Within r2SCAN+D3(BJ), Ti$_{4}$N$_{3}$ (I4/mmm, tetragonal) is found to have a volume of the conventional unit cell of 148.4 Å³ and a number of formula units Z of 2.

Within PBEsol+D3(BJ), rock salt argentous fluoride is found to have a unit-cell volume of 113.2 Å³ and a number of atoms in the cell of 8.

BaMo(AsO4)2 (P-3) was studied in r2SCAN+U, where its cell volume V equals 174.8 Å³ and its number of formula units Z equals 1.

CsV(SO$_{4}$)$_{2}$ (P$\bar{3}$, trigonal) was studied in r2SCAN, where its cell volume V (12 atoms) equals 183.5 Å³.

Within PBEsol, InGa$_{2}$N$_{3}$ (P3m1, trigonal) is found to have a cell volume (Z = 1) of 76.23 Å³.

RbSbP$_{2}$ (Fd$\bar{3}$m, cubic) was studied in PBE, where its cell volume V equals 1515 Å³, its number of atoms in the cell equals 32 and its volume per atom equals 47.35 Å³.

Within r2SCAN, tetragonal scheelite lutetium orthoniobate is found to have a volume of the conventional unit cell (24 atoms) of 285.1 Å³.

YVCo$_{3}$ (Pmmn, orthorhombic) was studied in r2SCAN, where its volume of the conventional unit cell (70 atoms) equals 1075 Å³.

Within PBEsol, La$_{3}$In$_{4}$Ge (I4/mcm, tetragonal) is found to have a unit cell volume (Z = 4) of 875.0 Å³.

Within r2SCAN, GdInN2 (R-3m) is found to have a unit cell volume (hexagonal axes) of 167.7 Å³ and a number of atoms in the cell of 12.

Within LDA, CdS (cadmium monosulfide) (P6$_{3}$/mmc, hexagonal) is found to have a volume of the conventional unit cell of 79.15 Å³ and a number of atoms in the cell of 4.

PtNi$_{4}$In (P$\bar{6}$m2, hexagonal) was studied in SevenNet-l3i5 (machine-learned potential), where its volume of the unit cell (Z = 1) equals 79.14 Å³.

InSH (P-6m2) was studied in r2SCAN, where its cell volume V equals 43.52 Å³ and its number of formula units Z equals 1.

CdZn$_{3}$S$_{3}$Te (P3m1, trigonal) was studied in PBEsol, where its conventional cell volume equals 181.6 Å³, its number of atoms in the cell equals 8 and its volume per atom equals 22.69 Å³.

Y5Au4Al (P4/mmm) was studied in PBEsol, where its unit-cell volume equals 224.8 Å³, its number of atoms in the cell equals 10 and its volume per atom equals 22.48 Å³.

Within r2SCAN+rVV10, C$_{7}$H$_{13}$Cl$_{2}$N$_{3}$OPt (P$\bar{1}$, triclinic) is found to have a conventional cell volume (Z = 2) of 543.2 Å³.

Within PET-OMAD-S (machine-learned potential), NaHF$_{2}$ (sodium acid fluoride) (I4/mcm, tetragonal) is found to have a unit cell volume (Z = 4) of 158.4 Å³.

Ba2Hg(BO3)2 (Pnnm) was studied in r2SCAN0, where its unit cell volume (Z = 2) equals 413.6 Å³ and its volume per atom equals 18.80 Å³.

B1 yttrium(III) nitride was studied in SCAN, where its cell volume equals 117.0 Å³ and its number of formula units Z equals 4.

Within PBEsol, Pd2Ni5 (C2/m) is found to have a cell volume (14 atoms) of 163.5 Å³.

Within WC, Ta4Nb2AsPC4 (Cm) is found to have a conventional cell volume (Z = 2) of 335.9 Å³.

Within PBE, HgMg$_{3}$S$_{2}$Se$_{2}$ (P1, triclinic) is found to have a unit cell volume of 206.3 Å³ and a number of atoms in the cell of 8.

MnFeNi (Cm, monoclinic) was studied in SevenNet-0 (machine-learned potential), where its unit-cell volume equals 63.89 Å³, its number of formula units Z equals 2 and its volume per atom equals 10.65 Å³.

Within PBEsol, K2RbBiBr6 (Fm-3m) is found to have a unit cell volume of 1718 Å³, a number of formula units Z of 4 and a volume per atom of 42.95 Å³.